gallium nitride (GaN), F(i)–F(i) complex
functional: r2SCAN
remark: the host may rearrange around F_i–F_i(+2); a lower state of F_i–F_i(+2) may be missing; the host may rearrange around F_i–F_i(+1)
transition level above valence band (+2/+1): -0.04 eV